First-principles data

- MgO4Sc2 (Cmc2_1): PBE unit cell volume (Z = 4) 302.1 Å³
- AuInSb (P3m1): PBEsol unit cell volume 72.54 Å³, number of atoms in the cell 3
- Na2SiO2(OH)2·4H2O (P-1): r²SCAN+rVV10 unit cell volume 386.4 Å³, number of atoms in the cell 42, volume per atom 9.200 Å³
- K3CaHP2O8 (C2/m): r²SCAN unit cell volume 417.3 Å³, number of atoms in the cell 30, volume per atom 13.91 Å³
- BaGa5Ru2 (C2/m): r²SCAN unit cell volume 340.0 Å³, number of formula units Z 2, volume per atom 21.25 Å³
- Au3BiInNi (P3m1): r²SCAN unit cell volume 120.4 Å³, number of atoms in the cell 6
- tridymite-type AlO4P (P6_3mc): PBE+D4 unit cell volume (Z = 2) 214.8 Å³
- O3RuSr (C2/c): r²SCAN unit cell volume 751.8 Å³, number of atoms in the cell 60
- HfI8Zr (C2): r²SCAN unit cell volume 877.6 Å³, number of formula units Z 2
- FeO6Sb2Sc (Immm): r²SCAN+U+rVV10 unit cell volume 288.6 Å³, number of formula units Z 2
- As4In5P (I-4m2): PET-OMAD-S (machine-learned potential) unit cell volume 553.4 Å³, number of formula units Z 2
- FePd (Pm-3m): SevenNet-0 (machine-learned potential) (remark: not the ground state) unit cell volume (2 atoms) 28.49 Å³, volume per atom 14.24 Å³
- CuGaO2 (Cmcm): SevenNet-l3i5 (machine-learned potential) unit cell volume 181.6 Å³, number of formula units Z 4
- IO3Rb (Pmn2_1): HSE06 unit cell volume 192.2 Å³, number of atoms in the cell 10, volume per atom 19.22 Å³
- CuInMgPt (F-43m): r²SCAN unit cell volume 259.7 Å³, number of atoms in the cell 16
- Nb5Ru (Cmmm): r²SCAN unit cell volume (12 atoms) 205.7 Å³
- Zn6Mn5Ge3N14 (R3): r²SCAN unit cell volume (hexagonal axes, Z = 3) 955.9 Å³
- fcc Ti: GFN1-xTB (tight binding) unit cell volume 73.22 Å³, number of atoms in the cell 4
- ordered Hg0.75Cd0.25O (R-3m): r²SCAN+rVV10 unit cell volume (hexagonal axes) 399.6 Å³, number of atoms in the cell 24
- Ge2Ir2La (P4/nmm): r²SCAN unit cell volume (Z = 2) 187.1 Å³
- AsCuGeTe (Pmn2_1): r²SCAN+rVV10 unit cell volume 192.2 Å³, number of formula units Z 2
- Cl6K2Ti (P-3m1): LDA unit cell volume (9 atoms) 206.7 Å³, volume per atom 22.97 Å³
- CoI4K2 (P2_1): r²SCAN+U unit cell volume 588.4 Å³, number of atoms in the cell 14
- GeSiTi (Fdd2): LDA unit cell volume (24 atoms) 343.8 Å³